Simulation summary

Crystal; Symmetry; System; Functional; Remark; Result
Cu2MgSc2; No. 127; -; r²SCAN; -; "mean atoms-in-molecules (AIM) basin volume for Sc 12.4 Å3; mean atoms-in-molecules (AIM) basin volume for Mg 9.7 Å3; mean atoms-in-molecules (AIM) basin volume for Cu 28.2 Å3"
Sr4Sb2O; I4mm; +2.4% biaxial strain in the (001) plane; GGA-PBEsol; doubtful: two programs disagree under PBEsol; "ε_∞ (isotropic average) 8.642; n_avg (long-wavelength limit, mean over directions) 2.940"
diamond cubic Si; No. 227; complex formed by a substitutional Zn dopant and C in an interstitial position; HSE; "Zn_Si–C_i(0) can rearrange into a lower defect; Zn_Si–C_i(0) has rearranged away from the named sites; the host may rearrange around Zn_Si–C_i(0); Zn_Si–C_i can rearrange into a lower defect"; total magnetisation (charge state 0) 0 Bohr magnetons
Sr5Mo2N7; P-1; S on N's site, site 2i at 0.47 0.35 0.42; DD-RSH-CAM; further charges may be stable; "E(+/0) - E_VBM 1.82 eV; E_CBM - E(+/0) 0.84 eV"